Stillinger-Weber (force field) gives CdZn₄S₂Te₃ (space group Cm, no. 8) a unit cell volume (20 atoms) of 515.7 Å³. MACE-MPA-0 (machine-learned potential) gives Hf3MoN2 (space group Imm2) a cell volume V (Z = 2) of 177.3 Å³. DFT (r2SCAN) gives LiBeH₃ (space group P2₁, no. 4) a unit cell volume of 85.70 Å³ and a number of atoms in the cell of 10. BEEF-vdW predicts that TaVPd₁₀ (space group C2/m, no. 12) has a unit cell volume (24 atoms) of 374.5 Å³ and a volume per atom of 15.60 Å³. CHGNet 0.3.0 (machine-learned potential) predicts that U₂Co₃Si (space group P6₃/mmc, no. 194) has a volume of the unit cell of 171.5 Å³ and a number of atoms in the cell of 12. DFT-PBEsol predicts that GaAl₅N₆ (space group P3m1, no. 156) has a unit cell volume of 127.4 Å³, a number of formula units Z of 1 and a volume per atom of 10.61 Å³. vdW-DF3-opt2 gives Ba6SbB3S12 (space group P21/c) a conventional cell volume (88 atoms) of 2198 Å³ and a volume per atom of 24.98 Å³. DFT (r2SCAN) gives Tl₂AgCuS₂ (space group P2₁/m, no. 11) a unit cell volume (Z = 2) of 284.8 Å³. DFT (r2SCAN) predicts that La4Ni2Sn5 (space group C2/m) has a cell volume V of 577.3 Å³ and a number of atoms in the cell of 22. DFT-PBEsol gives Sn₂Ge₃Se₂Te₃ (space group R3m, no. 160) a cell volume V (hexagonal axes, 30 atoms) of 786.0 Å³ and a volume per atom of 26.20 Å³. r²SCAN+rVV10 predicts that InSeCl (space group R3m, no. 160) has a conventional cell volume (hexagonal axes, 9 atoms) of 239.6 Å³. DFT (r2SCAN) gives TaNb₄Ge₃ (space group I4/mcm, no. 140) a unit cell volume (32 atoms) of 533.1 Å³. DFT-PBEsol predicts that WC-type NbN (space group P-6m2) has a cell volume of 21.29 Å³ and a number of atoms in the cell of 2. DFT-PBEsol predicts that Cu₃CdHfO₆ (space group R3m, no. 160) has a cell volume (hexagonal axes) of 420.0 Å³, a number of formula units Z of 3 and a volume per atom of 12.73 Å³. DFT (r2SCAN) gives LiTaN₂ (space group C2/c, no. 15) a cell volume V (Z = 8) of 327.0 Å³ and a volume per atom of 10.22 Å³. r²SCAN+U predicts that In₃CrF₆ (space group Pmn2₁, no. 31) has a unit cell volume (20 atoms) of 366.2 Å³.